According to SevenNet-0 (machine-learned potential), polar orthorhombic zirconium dioxide has a unit cell volume (12 atoms) of 141.4 Å³ and a volume per atom of 11.79 Å³. At the SevenNet-0 (machine-learned potential) level, hexagonal NiSn (P6/mmm, hexagonal) shows a unit cell volume (Z = 3) of 105.6 Å³. According to r2SCAN, orthorhombic GeNi9Sr2 (Cmmm, orthorhombic) has a volume of the unit cell of 344.4 Å³ and a number of formula units Z of 2. At the HSE06 level, triclinic Ba3N8O8Si8Sr (P1, triclinic) shows a conventional cell volume of 380.5 Å³ and a number of atoms in the cell of 28. According to r2SCAN, triclinic As4Be4GeP2Sb2Si3 (P1, triclinic) has a cell volume of 317.9 Å³ and a number of formula units Z of 1. According to HSE06, anti-Ruddlesden-Popper Ba4Bi2O has a cell volume (14 atoms) of 523.2 Å³ and a volume per atom of 37.37 Å³. At the PBEsol level, MnRu2Li (Fm-3m) (remark: not the ground state) shows a conventional cell volume (16 atoms) of 188.1 Å³. According to r2SCAN, orthorhombic BeHg3SeTe3 (Amm2, orthorhombic) has a unit cell volume (Z = 2) of 488.1 Å³. At the r2SCANh level, AuAlO2 (R-3m) shows a unit cell volume (hexagonal axes) of 132.7 Å³, a number of formula units Z of 3 and a volume per atom of 11.06 Å³. According to AM05, trigonal Hg2S3SeZn2 (P3m1, trigonal) has a volume of the unit cell of 185.6 Å³, a number of atoms in the cell of 8 and a volume per atom of 23.20 Å³. At the HSE06 level, cation-ordered orthorhombic zinc titanium nitride shows a unit cell volume of 191.8 Å³ and a number of formula units Z of 4. According to SevenNet-l3i5 (machine-learned potential), BaSrCuZn (R3m) has a unit cell volume (hexagonal axes, Z = 3) of 446.5 Å³.